compound  symmetry  functional  result  measured
hcp Hf  P6_3/mmc  PBEsol  lowest optical phonon at the zone centre (negative if imaginary) 79.89 cm⁻¹; mean linear thermal expansion coefficient at 300 K 6.447 10⁻⁶/K; mean Grüneisen parameter at 300 K 1.152; heat capacity at constant pressure at 300 K 25.18 J/(mol K); entropy at 298.15 K 44.96 J/(mol K)  linear thermal expansion coefficient 6 10⁻⁶/K (hcp, 273 to 373 K), Grüneisen parameter 0.98, heat capacity 6.15 cal/(mol K) (hexagonal, 298 K), standard entropy 43.58 J/(mol K) (298 K)
Sr2NCl  R-3m  LDA  lowest optical phonon at the zone centre (negative if imaginary) 113.7 cm⁻¹; mean linear thermal expansion coefficient at 300 K 14.31 10⁻⁶/K; thermal expansion coefficient across the c axis at 300 K 12.73 10⁻⁶/K; thermal expansion coefficient along the c axis at 300 K 17.46 10⁻⁶/K; mean Grüneisen parameter at 300 K 1.468; heat capacity at constant pressure at 300 K 93.76 J/(mol K)  -